Nb4Ir4Ga2BiSb [I-4] was studied in PBE0, where its transverse wave speed cT in a polycrystalline solid equals 2.635 km/s and its ΘD (elastic) equals 329.0 K.
Mg5AuGa4 [P4/mmm] was studied in r2SCAN meta-GGA, where its minimum magnesium–gold bond distance d_min equals 2.83 angstrom and its minimum magnesium–gallium bond distance d_min equals 2.88 angstrom.
barium magnesium cadmium oxide (Ba3Mg2CdO6) [No. 5] was studied in CAM-B3LYP, where its incompressibility equals 83 GPa.
Within r2SCAN meta-GGA, the Ta-Nb-Ir compound Ta6NbIr [No. 65] is found to have a principal EFG component Vzz at the Nb site of 9.02 ×10²¹ V/m², a Nb-site field-gradient asymmetry parameter of 0.13, a magnitude of CQ(Nb) of 69.8 MHz and a Nb NQR frequency ν_NQR (highest line) of 11.6 MHz.
Within r2SCAN meta-GGA, Mg2Ag8Al [Immm] is found to have a mean atoms-in-molecules (AIM) charge on Mg of 1.57 e, a mean atoms-in-molecules (AIM) charge on Ag of -0.56 e and a mean atoms-in-molecules (AIM) charge on Al of 1.36 e.
tantalum aluminum nitride (Ta3AlN) [No. 63] was studied in r2SCAN meta-GGA, where its net magnetic moment μ equals 0.00 μB per atom.
Within r²SCAN with spin–orbit coupling, C5H5BrCuN3O2 [No. 14] is found to have a valence-band spin splitting Δv of 0.00 meV, a valence-band spin-splitting constant of 0.00 eV Å, a SOC-induced conduction-band spin splitting of 0.00 meV and a linear spin-splitting coefficient of the conduction band of 0.00 eV Å.
Within r²SCAN+rVV10, pyrite-type PdAs2(100) on a cubic GeTe(100) substrate is found to have a shortest interatomic distance across the interface of 2.52 angstrom and an interface dipole potential of 0.69 eV.
F on O's site next to O on N's site in Si2N2O [Cmc21] was studied in HSE06 hybrid DFT (remark: the host may rearrange around F_O(0)), where its binding energy (neutral pair from neutral constituents, positive means attraction) equals 3.41 eV.
KPuO2(CO3) [No. 194] (at 300 K) was studied in r2SCAN meta-GGA, where its cubic anharmonic force as a percentage of the harmonic force at classical thermal displacements equals 15.
A copper vacancy defect in Cu2SiTe3 [No. 9] (site 4a at 0.01 0.25 0.5) was studied in HSE06 hybrid DFT, where its acceptor level (0/-) above Ev equals 0.03 eV and its acceptor level (0/-) below Ec equals 0.84 eV.
IrNiCuAlGa2 [I4mm] was studied in r2SCAN meta-GGA, where its volumetric mass density equals 10.32 g/cm^3, its mean nearest-neighbour distance equals 2.534 angstrom, its unit-cell parameter a equals 4.220 angstrom, its lattice parameter c equals 17.39 angstrom, its mean Al–neighbor distance (8 nearest neighbors) equals 2.542 angstrom and its mean Ga–neighbor distance (8 nearest neighbors) equals 2.569 angstrom.
Eu2Ir2GeC [No. 71] was studied in r2SCAN meta-GGA, where its g(EF) equals 0.59 per eV per atom.
Within r2SCAN meta-GGA, the Ca-Ir-Ga compound Ca3Ir2Ga4 [No. 12] is found to have an imaginary dielectric function ε2 (interband only) at 0.5 eV of 70, an imaginary dielectric function ε2 (interband only) at 0.75 eV of 47, an imaginary dielectric function ε2 (interband only) at 1 eV of 32, an imaginary dielectric function ε2 (interband only) at 1.25 eV of 24, an imaginary dielectric function ε2 (interband only) at 1.5 eV of 18 and an imaginary dielectric function ε2 (interband only) at 2 eV of 12.
Within DFT (PBEsol), neutral carbon at an interstitial site in chromium palladium antimonide (Cr2Pd9Sb) [No. 123] (24-atom cell, from the pure elements) is found to have a formation energy E_f of 1.77 eV.
Lithium incorporated on the magnesium sublattice in magnesium beryllium selenide (MgBeSe2) [No. 122] (in the growth that favours it most) was studied in r²SCAN with HSE06 band edges (remark: further charges may be stable), where its formation energy (EF = Eg/2) equals -0.22 eV.
Within HSE06 hybrid DFT, C12H11NO3S2 [No. 4] is found to have a calculated band gap of 3.98 eV.
Within SevenNet-0 (machine-learned potential), the Ta-Nb-V compound TaNbV3 [No. 8] (at 6 GPa) is found to have a lowest ω_opt(Γ) (< 0 if imaginary) of 93.30 cm^-1.
CuSbAsO6 [C2/c] was studied in r²SCAN+U, where its Cu 3d orbital occupancy per atom equals 9.2, its DOS-weighted average of E − E_VBM over occupied Cu 3d states equals -3.35 eV, its Sb 5s orbital occupancy per atom equals 0.7, its DOS-weighted average of E − E_VBM over occupied Sb 5s states equals -8.25 eV, its Sb 5p orbital occupancy per atom equals 1.1 and its DOS-weighted average of E − E_VBM over occupied Sb 5p states equals -4.81 eV.
Fr2RbTlCl6 [Fm-3m] was studied in r²SCAN+rVV10, where its Rb 4p orbital occupancy per atom equals 6.0, its DOS-weighted average of E − E_VBM over occupied Rb 4p states equals -8.15 eV, its Tl 6s orbital occupancy per atom equals 1.0, its DOS-weighted average of E − E_VBM over occupied Tl 6s states equals -5.51 eV, its Tl 6p orbital occupancy per atom equals 1.4 and its Cl 3p orbital occupancy per atom equals 5.6.
Within r²SCAN+D4, WO2 (tungsten(IV) oxide) [No. 194] is found to have a volumetric mass density of 10.37 g/cm^3 and a formation energy ΔEcp relative to the most competing phases of 53 meV atom⁻¹. In experiments on WO2 (δ, P21/c), the density is 10.82 g/cm³ (theoretical (X-ray) density).
Within r²SCAN+rVV10, Y4SnAsSe2 [No. 10] is found to have an elastic stiffness constant C44 of 62.3 GPa, an elastic stiffness constant C55 of 62.1 GPa, an elastic stiffness constant C66 of 49.5 GPa, an elastic stiffness constant C15 of -20.2 GPa, an elastic stiffness constant C25 of 18.4 GPa and an elastic stiffness constant C35 of 1.0 GPa.
Within HSE06 hybrid DFT, a complex of hydrogen at an interstitial site and magnesium incorporated on the zinc sublattice in wurtzite zinc monoxide [No. 186] (remark: shallow levels aren't counted) is found to have an energetically favoured charge state throughout the gap of 1 e.
Within HSE06 hybrid DFT, a (0001)-oriented Ge3As2Te6 surface [No. 166] (Te termination above As, from the bulk band edges) is found to have a valence band maximum below the vacuum level of 4.50 eV.
N-type carriers in K-Au-Bi compound K2AuBi [No. 63] was studied in HSE06 with spin–orbit coupling, where its highest power factor normalised by the relaxation time at room temperature with a Seebeck coefficient of magnitude no less than 100 microvolts per K equals 3.8 ×10¹⁰ W/(m K² s) and its highest power factor normalised by the relaxation time at 600 K with a Seebeck coefficient of magnitude no less than 100 microvolts per K equals 23 ×10¹⁰ W/(m K² s).
Within r²SCAN shifted to the HSE06 gap, scheelite-type NaLaMo2O8 [No. 82] is found to have a RI at 589 nm (polarization ⊥ c) of 2.12 and an index of refraction for c-polarized light (589 nm) of 2.07. As measured, NaLaMo2O8 (I41/a) has a refractive index of 1.97 (single crystal, approximate, 1-10% Nd-doped laser crystal).
Within r2SCAN meta-GGA, the (010) surface of CaTiN2 [Cmc21] is found to have a molecular H2 adsorption energy (DFT, r2SCAN) of -0.18 eV.
the Pd-Cu-Bi compound Pd6Cu5Bi [No. 65] was studied in r2SCAN meta-GGA, where its Pd 4d partial density of states at the Fermi level per eV per Pd atom equals 0.22, its Cu 3d partial density of states at the Fermi level per eV per Cu atom equals 0.15, its Bi 6s partial density of states at the Fermi level per eV per Bi atom equals 0.082 and its Bi 6p partial density of states at the Fermi level per eV per Bi atom equals 0.48.
Within r2SCAN meta-GGA, Pb2TmSbO6 [No. 15] is found to have an effective mass of electrons in the [10−1] direction of 0.28 m0, a b-axis electron effective mass of 0.55 m0 and an effective mass of electrons in the [101] direction of 0.60 m0.
A zinc vacancy defect in zinc vanadium nitride (Zn2VN3) [No. 36] (in equilibrium with the phases into which the crystal would decompose) was studied in r²SCAN with HSE06 band edges (remark: further charges may be stable), where its defect formation energy at the valence band maximum (q = +4) equals 1.78 eV, its defect formation energy at the valence band maximum (q = +3) equals 2.48 eV, its defect formation energy at the valence band maximum (q = +2) equals 3.37 eV, its defect formation energy at the valence band maximum (q = +1) equals 4.31 eV, its defect formation energy at the valence band maximum (q = 0) equals 5.40 eV and its defect formation energy at the valence band maximum (q = -2) equals 6.29 eV.
Co2Ni4Zn [C2/m] was studied in r2SCAN meta-GGA, where its magnitude of CQ(Zn) equals 2.32 MHz and its Zn NQR frequency ν_NQR (highest line) equals 0.689 MHz.
N-type carriers in P2Te2O9 [No. 9] was studied in r²SCAN with spin–orbit coupling (remark: The electrons are so heavy that they may hop rather than move in bands, which the calculation assumes), where its 300 K Seebeck coefficient when doped to 1e+18 carriers per cubic centimeter equals -699 uV/K, its 300 K Seebeck coefficient when doped to 1e+19 carriers per cubic centimeter equals -501 uV/K, its 300 K Seebeck coefficient when doped to 1e+20 carriers per cubic centimeter equals -304 uV/K and its 300 K Seebeck coefficient when doped to 1e+21 carriers per cubic centimeter equals -121 uV/K.